## Ba2AmSnO6 (space group Fm-3m)
r2SCAN results
Am spin moment magnitude (with SOC): 4.34 μB
total spin mag. moment incl. SO coupling: 4.83 μB per formula unit

## UFe2Ge2 (space group I4/mmm)
r2SCAN results
U spin moment magnitude (with SOC): 2.28 μB
Fe spin moment magnitude (with SOC): 2.78 μB
total spin mag. moment incl. SO coupling: 2.70 μB per formula unit

## W2NiPt8 (space group C2/m)
r2SCAN results
Ni spin moment magnitude (with SOC): 0.84 μB
total spin mag. moment incl. SO coupling: 0.97 μB per formula unit

## AgMn2SnCl8 (space group P2/m)
r2SCAN+U results
Mn spin moment magnitude (with SOC): 4.44 μB
Sn spin moment magnitude (with SOC): 0.21 μB
total spin mag. moment incl. SO coupling: 9.02 μB per formula unit

## TlCdPuCl6 (space group P-31c)
r2SCAN+rVV10 results
Pu spin moment magnitude (with SOC): 4.55 μB
total spin mag. moment incl. SO coupling: 4.86 μB per formula unit

## Sc4Co2Sn5 (space group P2/m)
r2SCAN results
Co spin moment magnitude (with SOC): 1.05 μB

## Ac3Cu2MnO9 (space group P-3m1)
r2SCAN+U results
Cu spin moment magnitude (with SOC): 0.65 μB
Mn spin moment magnitude (with SOC): 2.73 μB

## CuMg2Ta2O8 (space group C2/c)
r2SCAN results
Cu spin moment magnitude (with SOC): 0.71 μB
total spin mag. moment incl. SO coupling: 1.00 μB per formula unit

## Rb2Tl2RhO6 (space group C2/m)
r2SCAN results
Rh spin moment magnitude (with SOC): 0.54 μB
total spin mag. moment incl. SO coupling: 0.99 μB per formula unit

## Na4NpTa3N8 (space group R-3m)
r2SCAN results
Np spin moment magnitude (with SOC): 1.54 μB
total spin mag. moment incl. SO coupling: 1.87 μB per formula unit

## Tl2PuBr2Cl4 (space group C2/m)
r2SCAN+U results
Pu spin moment magnitude (with SOC): 3.70 μB
total spin mag. moment incl. SO coupling: 3.86 μB per formula unit

## NaPuH2Br8 (space group P-1)
r2SCAN+rVV10 results
Pu spin moment magnitude (with SOC): 3.23 μB

## TiTa6Nb (space group Amm2)
r2SCAN results
Ti spin moment magnitude (with SOC): 0.74 μB

## K3PaPu2Se6 (space group C2/m)
r2SCAN+rVV10 results
Pa spin moment magnitude (with SOC): 1.01 μB
Pu spin moment magnitude (with SOC): 4.89 μB
total spin mag. moment incl. SO coupling: 11.61 μB per formula unit

## MnPaAsO6 (space group P-31c)
r2SCAN+U results
Mn spin moment magnitude (with SOC): 4.34 μB

## Sr2CeI6 (space group C2/m)
r2SCAN+rVV10 results
Ce spin moment magnitude (with SOC): 1.55 μB
total spin mag. moment incl. SO coupling: 1.99 μB per formula unit